Simulation summary

Ga2BSb3 (Imm2, orthorhombic) by HISS => unit cell volume (12 atoms) 292.0 Å³
Ru2RhCo4Ni (P4/mmm) by r2SCAN (remark: doubtful) => conventional cell volume (8 atoms) 98.46 Å³
CuSc6S5 (C2/m, monoclinic) by r2SCAN => conventional cell volume (24 atoms) 428.4 Å³
ScGa2AlN4 (Cmmm, orthorhombic) by PBEsol => volume of the conventional unit cell 153.6 Å³, number of atoms in the cell 16
Ag3Pb (Pm-3m, cubic) by PBE => volume of the conventional unit cell 82.86 Å³, number of atoms in the cell 4
WRu3 (Pm-3m, cubic) by HSE06 => cell volume (Z = 1) 55.39 Å³
Ti5Ge3N (P6_3/mcm, hexagonal) by r2SCAN => unit cell volume (18 atoms) 254.9 Å³
tetragonal thallium monosulfide (I4/mcm, tetragonal) by r2SCAN => cell volume V 427.7 Å³, number of formula units Z 8
CaYAu2Li2 (Cm, monoclinic) by r2SCAN+SOC => conventional cell volume (Z = 2) 251.3 Å³, volume per atom 20.94 Å³
TiWCN (R3m, rhombohedral) by PBE => volume of the conventional unit cell (hexagonal axes, Z = 3) 121.9 Å³
ThTcSi (Pnma, orthorhombic) by r2SCAN => volume of the conventional unit cell 234.2 Å³, number of atoms in the cell 12
Hf2ZrVTiN5 (Imm2, orthorhombic) by PBEsol => unit cell volume (20 atoms) 212.2 Å³, volume per atom 10.61 Å³
SrMg3Cu2 (P6/mmm, hexagonal) by PBEsol => cell volume V (6 atoms) 129.7 Å³
Ga4P2AsSb (P3m1) by PET-OMat-S (machine-learned potential) => unit cell volume (8 atoms) 190.1 Å³, volume per atom 23.77 Å³
palladium diantimonide (Pa-3, cubic) by LDA => unit cell volume 268.4 Å³, number of atoms in the cell 12, volume per atom 22.37 Å³
zinc-blende SnGe by r2SCAN => cell volume 230.2 Å³, number of formula units Z 4
Bi8Se (P-3m1, trigonal) by r2SCAN+rVV10 => unit cell volume 295.0 Å³, number of formula units Z 1
BaIr2Sb2 (I4/mmm) by r2SCAN => conventional cell volume (10 atoms) 250.1 Å³, volume per atom 25.01 Å³
TaNbW2B2 (Pm, monoclinic) by r2SCAN+D3(BJ)-ATM => volume of the conventional unit cell (6 atoms) 81.71 Å³
corundum iridium(III) oxide by r2SCAN+D3(BJ)-ATM => unit cell volume (hexagonal axes, 30 atoms) 328.2 Å³
Mg6NiO8 (Fm-3m, cubic) by MACE-MPA-0+D3(BJ) (machine-learned potential) => cell volume (60 atoms) 590.0 Å³, volume per atom 9.833 Å³
NbAu5 (Cmmm, orthorhombic) by r2SCAN+rVV10 => unit-cell volume 208.5 Å³, number of atoms in the cell 12
beta-V3S by r2SCAN => unit-cell volume 398.1 Å³, number of atoms in the cell 32
Ge2ZrSnO6 (Pm) by MS1 => conventional cell volume 142.1 Å³, number of atoms in the cell 10, volume per atom 14.21 Å³
cubic indium arsenide (F-43m, cubic) by PBE => unit-cell volume (8 atoms) 238.7 Å³
Fe5Pt4Ni (Pmmm, orthorhombic) by PBEsol => cell volume V 129.4 Å³, number of atoms in the cell 10
Ba5SrS6 (C2/m, monoclinic) by r2SCAN+D3(BJ)-ATM => conventional cell volume (24 atoms) 763.4 Å³
ZrSeTe (P1, triclinic) by rev-vdW-DF2 => unit cell volume 332.8 Å³, number of formula units Z 4
BaMnAu2 (P4/mmm) by PBEsol => volume of the conventional unit cell (4 atoms) 87.89 Å³, volume per atom 21.97 Å³
ZrMnAu4 (C2/m, monoclinic) by optPBE-vdW => volume of the conventional unit cell (Z = 2) 220.3 Å³
L12 ScPt3 by PBE => cell volume V 64.15 Å³, number of formula units Z 1
Ga2Al2GeO8 (C2/m, monoclinic) by r2SCAN => volume of the unit cell 266.5 Å³, number of formula units Z 2